DFT results

SrF2(111) (Fm-3m) on a Sr3SiO5(101) (P4/ncc) substrate by r²SCAN+rVV10 → work of separation 1.01 J/m², shortest distance across 2.27 Å, interface dipole -0.98 eV
NiMnSb(110) (F-43m) on a ScAlN2(010) (Pmc21) [wurtzite (10-10)] substrate by r²SCAN+rVV10 (remark: this method failed a lab check: work of separation) → work of separation 1.64 J/m²
MgO(100) (Fm-3m) on a PbTe(100) (Fm-3m) substrate by r²SCAN+rVV10 → work of separation 0.406 J/m², shortest distance across 3.27 Å, interface dipole -0.431 eV
CdF2(111) (Fm-3m) on a XeF4(100) (P21/c) substrate by r²SCAN+rVV10 → work of separation 0.261 J/m², shortest distance across 2.40 Å, interface dipole 0.424 eV
B(01-12) (R-3m) on a SnO2(100) (P42/mnm) substrate by r²SCAN+rVV10 → work of separation 3.43 J/m², shortest distance across 1.41 Å, interface dipole -0.54 eV
GaAs(111)B (F-43m) on an YCuS2(001) (Pnma) substrate, lattice match 2 by r²SCAN+rVV10 → work of separation 0.565 J/m², shortest distance across 2.28 Å, interface dipole 0.269 eV
ZrNi3(10-10) (P63/mmc) on a TiC(100) (Fm-3m) substrate, lattice match 2 by r²SCAN+rVV10 → work of separation 3.33 J/m², shortest distance across 1.98 Å, contact potential 0.167 eV
CdSe(100) (F-43m) on an AgIn5Se8(001) (P-42m) substrate by r²SCAN+rVV10 → work of separation 0.676 J/m², shortest distance across 2.58 Å, interface dipole 0.706 eV